Formula & Space group & Functional & Result \\
\hline
Sc$_{4}$SbBi$_{3}$ & P2/c & PET-MAD-S 1.6 (machine-learned potential) & volume of the unit cell (Z = 2) 429.0 Å³ \\
SrCu$_{2}$As$_{2}$ & Fmmm & SevenNet-l3i5 (machine-learned potential) & volume of the unit cell (20 atoms) 386.6 Å³ \\
SrPd2Al3 & P6/mmm & AM05 & volume of the unit cell (Z = 1) 111.2 Å³ \\
PrFe4P12 & Im-3 & DFT (PBEsol) & volume of the unit cell 463.1 Å³; number of atoms in the cell 34; volume per atom 13.62 Å³ \\
Cu$_{2}$CoO$_{4}$ & Fd$\bar{3}$m & r2SCAN+U+rVV10 & volume of the unit cell 557.8 Å³; number of formula units Z 8 \\
Rb$_{2}$KWCl$_{8}$ & P$\bar{1}$ & r2SCAN+U+rVV10 & volume of the unit cell 358.1 Å³; number of atoms in the cell 12; volume per atom 29.84 Å³ \\
Mg4ScAg & P4/mmm & SCAN+rVV10 & volume of the unit cell 125.1 Å³; number of atoms in the cell 6 \\
Na$_{2}$Nb$_{4}$O$_{11}$ & R$\bar{3}$c & DFT (r2SCAN) & volume of the unit cell (hexagonal axes) 1230 Å³; number of atoms in the cell 102 \\
KCdBe2F8 & C2/m & DFT (r2SCAN) & volume of the unit cell 297.8 Å³; number of formula units Z 2 \\
WGeAs & C2/m & DFT (r2SCAN) & volume of the unit cell (Z = 4) 202.4 Å³ \\
NiCuAl & P3m1 & SevenNet-0 (machine-learned potential) & volume of the unit cell 75.28 Å³; number of atoms in the cell 6; volume per atom 12.55 Å³ \\
L10 FePt & - & SevenNet-0 (machine-learned potential) & volume of the unit cell 28.10 Å³; number of atoms in the cell 2 \\
Nb$_{2}$O$_{5}$ & I4/mmm & DFT (r2SCAN) & volume of the unit cell (14 atoms) 263.7 Å³ \\
orthorhombic WNbRu4Co2 & Pmm2 & SevenNet-0 (machine-learned potential) & volume of the unit cell (Z = 1) 111.6 Å³; volume per atom 13.95 Å³ \\
Sc$_{4}$Ag$_{2}$CuAl & R$\bar{3}$m & DFT (PBEsol) & volume of the unit cell (hexagonal axes) 447.6 Å³; number of atoms in the cell 24 \\
CsMn$_{2}$F$_{7}$ & Cmmm & PBE+U & volume of the unit cell 324.2 Å³; number of formula units Z 2 \\